CHGNet 0.3.0 (machine-learned potential) gives rock-salt ZrC (space group Fm-3m) (+3.38% shear strain between [110] and [001]) an elastic strain energy of 4.217 meV per atom and a stress in shear of 2.787 GPa. r2SCAN gives HfGeTe (space group P4/nmm, no. 129) an electrical resistivity due to phonon scattering at 300 K in the direction of highest conductivity, calculated with r²SCAN of 11.26 μΩ cm, a resistivity anisotropy ρ_max/ρ_min (r2SCAN) of 16.35, a phonon contribution to the resistivity at 77 K (Ziman formula, r2SCAN meta-GGA) of 2.35 μΩ cm, a phonon-limited (1/ρ)(dρ/dT) at T = 300 K from r2SCAN of 0.37 % per K, a r2SCAN Drude scattering time τ at 300 K of 22.1 fs and a ħω_p (r²SCAN) of 3.68 eV. r2SCAN gives the magnesium iron germanide MgFe2Ge2 (space group I4/mmm, no. 139) a site magnetic moment (max.) of 2.44 Bohr magnetons, a saturation magnetic polarisation Js of 0.68 T, an abs(P(EF)) of 5 % and an energy gain of the FM state over the most stable alternative spin configuration of 23.2 meV per magnetic atom. phonons alone in PBEsol, at 300 K predicts that Li3PtH3 (space group P4/mmm) has an electron mean free path at 300 K of 29.3 nm. r2SCAN predicts that Hf5Al3N (space group P63/mcm) has a mass density of 10.33 g/cm3, an energy above the convex hull of competing phases of 47 meV per atom, an E_coh of 6.01 eV atom⁻¹ and a density of states at the Fermi energy of 0.57 per eV per atom. Experiment gives BiOF (P4/nmm) a band gap of 3.4 eV and a density of 9 g/cm³ (zavaritskite, synthetic). HSE06 predicts that zavaritskite (BiOF) (space group P4/nmm) has a computed minimum direct energy gap of 4.52 eV, a mass density of 9.29 g/cm3 and an energy above the convex hull of competing phases of 7 meV per atom. r2SCAN+U gives the thallium niobium fluoride TlNbF6 (space group Fm-3m, no. 225) (nonmagnetic calculation) a mass density of 3.26 g/cm3. HSE06 predicts that SbAsO2F2 (space group P-1, no. 2) has a computed band-gap energy of 4.9 eV.